Simulation summary

compound, space group, theory, result
V3CrMn2, P4/mmm, r²SCAN, ρ × λ (worst axis) 16.6 ×10⁻¹⁶ Ω m²; transport spin polarisation -43 %
InGa3, Cmcm, r²SCAN, ρ × λ (worst axis) 12.9 ×10⁻¹⁶ Ω m²
La3Ag9Al2, Immm, r²SCAN, ρ × λ (worst axis) 28.9 ×10⁻¹⁶ Ω m²
NbW2Se4S2, R3m, r²SCAN+rVV10, ρ × λ (worst axis) 664 ×10⁻¹⁶ Ω m²
V2MoFe, P4/mmm, r²SCAN, ρ × λ (worst axis) 8.92 ×10⁻¹⁶ Ω m²; transport spin polarisation -19 %
VWCr14, Cmmm, r²SCAN, ρ × λ (worst axis) 27.5 ×10⁻¹⁶ Ω m²; transport spin polarisation -2 %
Ni3PtZn4, Pmmm, r²SCAN, ρ × λ (worst axis) 15.1 ×10⁻¹⁶ Ω m²
Au6ZnSb, C2/m, r²SCAN, ρ × λ (worst axis) 14.8 ×10⁻¹⁶ Ω m²
Y5GeSe4, I4/m, r²SCAN, ρ × λ (worst axis) 17.8 ×10⁻¹⁶ Ω m²
La8AuZn2, C2/m, r²SCAN, ρ × λ (worst axis) 34.1 ×10⁻¹⁶ Ω m²
BaSr5Ga4, C2/m, r²SCAN, ρ × λ (worst axis) 53.5 ×10⁻¹⁶ Ω m²; transport spin polarisation -2 %
NaCuCoO4, P2/m, r²SCAN+U, ρ × λ (worst axis) 325 ×10⁻¹⁶ Ω m²; transport spin polarisation 100 %
Sc2Ni2Bi, P4/mbm, r²SCAN, ρ × λ (worst axis) 23.4 ×10⁻¹⁶ Ω m²
CrFe14Ge, Cmmm, r²SCAN, ρ × λ (worst axis) 16.1 ×10⁻¹⁶ Ω m²; transport spin polarisation 60 %
Ca2Ir2P, C2/c, r²SCAN, ρ × λ (worst axis) 92.8 ×10⁻¹⁶ Ω m²
Cr3S4-type FeTi2S4, C2/m, r²SCAN, ρ × λ (worst axis) 53.8 ×10⁻¹⁶ Ω m²; transport spin polarisation -41 %
TaMnFe, Imma, r²SCAN, ρ × λ (worst axis) 18.9 ×10⁻¹⁶ Ω m²; transport spin polarisation -15 %
Mg2AlTi3S8, R-3m, r²SCAN, ρ × λ (worst axis) 531 ×10⁻¹⁶ Ω m²; transport spin polarisation 100 %
Mg2ZnSn, P4/mmm, r²SCAN, ρ × λ (worst axis) 10.2 ×10⁻¹⁶ Ω m²
La3RhPd2In3, P-62m, r²SCAN, ρ × λ (worst axis) 20.7 ×10⁻¹⁶ Ω m²
YAg5, C2/m, r²SCAN, ρ × λ (worst axis) 15.8 ×10⁻¹⁶ Ω m²
Ag3S2Br2, C2/m, r²SCAN, ρ × λ (worst axis) 79.9 ×10⁻¹⁶ Ω m²
Mg2CoSn2, C2/c, r²SCAN, ρ × λ (worst axis) 34.0 ×10⁻¹⁶ Ω m²
Ca2AgAl, P4/mmm, r²SCAN, ρ × λ (worst axis) 15.2 ×10⁻¹⁶ Ω m²
Cu2Au2Ga, Cmc2_1, r²SCAN, ρ × λ (worst axis) 19.0 ×10⁻¹⁶ Ω m²
Ca6Tl5Sn, Cmmm, r²SCAN, ρ × λ (worst axis) 21.4 ×10⁻¹⁶ Ω m²
UCrB4, Pbam, r²SCAN, ρ × λ (worst axis) 27.4 ×10⁻¹⁶ Ω m²
Cu3GeSeS3, Cm, r²SCAN, ρ × λ (worst axis) 22.8 ×10⁻¹⁶ Ω m²
NiPd3Cu4, Immm, r²SCAN, ρ × λ (worst axis) 13.0 ×10⁻¹⁶ Ω m²; transport spin polarisation 22 %
Sr2Rh4SbAs3, P-4m2, r²SCAN, ρ × λ (worst axis) 47.6 ×10⁻¹⁶ Ω m²; transport spin polarisation 9 %
γ-ZrNiH3, -, r²SCAN, ρ × λ (worst axis) 18.0 ×10⁻¹⁶ Ω m²
Nb2SbO6, C2/c, r²SCAN, ρ × λ (worst axis) 232 ×10⁻¹⁶ Ω m²; transport spin polarisation 100 %